First-principles data

- tetragonal AgGa2LiTe4 (space group I-4), uniaxial strain ε = +3.6% along [110]: GGA-PBEsol softest optical mode frequency at q = 0 (negative if unstable) 34.80 cm⁻¹
- rhombohedral ordered ZnS0.2Se0.8 (space group R3m), (11-20)-plane biaxial strain: +2.4%, cell clamped out of plane: GGA-PBEsol softest optical mode frequency at q = 0 (negative if unstable) 38.65 cm⁻¹
- tetragonal Ga2N (space group I41/amd): PET-OMat-S (machine-learned potential) softest optical mode frequency at q = 0 (negative if unstable) -167.8 cm⁻¹
- cubic AlCoZnZr (space group F-43m): vdW-DF2 softest optical mode frequency at q = 0 (negative if unstable) 115.7 cm⁻¹
- trigonal C5CrSi3Ti (space group P3m1), -1% isotropic strain within the (0001) plane: CHGNet 0.3.0 (machine-learned potential) softest optical mode frequency at q = 0 (negative if unstable) 77.11 cm⁻¹
- rhombohedral ordered Cd0.25Zn0.75Se (space group R3m): GGA-PBEsol softest optical mode frequency at q = 0 (negative if unstable) 33.04 cm⁻¹
- monoclinic C5H8NO3PS (space group P21/c), at 1.5 gigapascals: MACE-MPA-0+D3(BJ) (machine-learned potential) (remark: doubtful: it relaxed to a cell whose proportions differ from the given one's by over 8%) softest optical mode frequency at q = 0 (negative if unstable) 31.79 cm⁻¹
- tetragonal AlAu5Cd (space group P4/mmm): GGA-PBEsol softest optical mode frequency at q = 0 (negative if unstable) 57.95 cm⁻¹, phonon-induced electrical resistivity parallel to the basal plane at 300 K 9.041 uOhm cm, phonon-limited resistivity along the c axis at 300 K 8.093 uOhm cm, total EPC strength λ 0.420, electronic mean free path ℓ at 300 K 11.90 nm
- rhombohedral BiCd2InO6 (space group R3): SevenNet-0 (machine-learned potential) softest optical mode frequency at q = 0 (negative if unstable) 83.96 cm⁻¹
- NaZnSO4F (space group C2/c): HSE softest optical mode frequency at q = 0 (negative if unstable) 14.52 cm⁻¹
- orthorhombic GaLuO3 (space group Imma): MACE-MPA-0 (machine-learned potential) softest optical mode frequency at q = 0 (negative if unstable) -101.9 cm⁻¹
- trigonal CsF6LiPt (space group P312), cell parameters taken from RbLiPtF6: r²SCAN softest optical mode frequency at q = 0 (negative if unstable) 50.33 cm⁻¹, mean electronic dielectric constant ε∞ 2.299, n∞ (orientational average) 1.516, extraordinary minus ordinary refractive index -0.018
- orthorhombic ordered NbAs0.25P0.75 (space group Pmm2), -3% isotropic strain within the (001) plane: HSE softest optical mode frequency at q = 0 (negative if unstable) 83.46 cm⁻¹
- ZrTi2B6 (space group R-3m): GGA-PBEsol softest optical mode frequency at q = 0 (negative if unstable) 292.7 cm⁻¹
- monoclinic As4Ca3Cd2 (space group C2/m), cell parameters taken from Ca3Cd2P4: r²SCAN softest optical mode frequency at q = 0 (negative if unstable) 67.89 cm⁻¹
- tetragonal HgPbS2 (space group P-4m2), at 2 gigapascals: LDA softest optical mode frequency at q = 0 (negative if unstable) -27.27 cm⁻¹